Y2PdAuAl4 (#38) by r2SCAN+rVV10 -> volume of the unit cell (Z = 2) 303.2 Å³
BaPbCaWO6 (#82) by GGA-PBEsol -> cell volume (Z = 2) 284.4 Å³, volume per atom 14.22 Å³
YLu3Zr2P6 (#38) by GGA-PBEsol (remark: doubtful: it relaxed to a cell whose proportions differ from the given one's by over 8%) -> cell volume (Z = 2) 469.0 Å³
RhSn2 (#140) by MACE-MPA-0 (machine-learned potential) -> unit cell volume 241.6 Å³, number of atoms in the cell 12
MgZn4S4Se (R3m) by PET-MAD-S 1.6+D3(BJ) (machine-learned potential) -> unit cell volume (hexagonal axes) 613.4 Å³, number of formula units Z 3
Sb3Te5 (#164) by r2SCAN+rVV10 -> unit cell volume 1576 Å³, number of formula units Z 6
CoIr2Si6 (#164) by PET-MAD-S 1.6 (machine-learned potential) -> cell volume V 130.1 Å³, number of formula units Z 1
Ti2V3CN4 (#187) by MS-PBEl -> unit cell volume (10 atoms) 92.70 Å³, volume per atom 9.270 Å³
SrPtGe2 (#71) by r²SCAN -> cell volume 673.6 Å³, number of formula units Z 8
hafnium titanate (HfTiO4) (#7) by MACE-MPA-0 (machine-learned potential) -> volume of the conventional unit cell 131.4 Å³, number of atoms in the cell 12
ZrTi3Zn (#2) by r²SCAN -> unit cell volume (10 atoms) 178.2 Å³
Sn3Ge3Si2 (#160) by PET-MAD-S 1.6 (machine-learned potential) -> cell volume (hexagonal axes, 24 atoms) 635.9 Å³
Ba21OSe6S8F12 (Cm) by r²SCAN -> unit cell volume 2753 Å³, number of formula units Z 2
Pb4MgS4Se (#166) by GGA-PBEsol -> unit cell volume (hexagonal axes, 30 atoms) 736.8 Å³
NaLiCl2 (#92) by r²SCAN -> unit-cell volume (16 atoms) 313.4 Å³
AgMoBrCl6 (P1) by r2SCAN+rVV10 -> unit cell volume (9 atoms) 248.6 Å³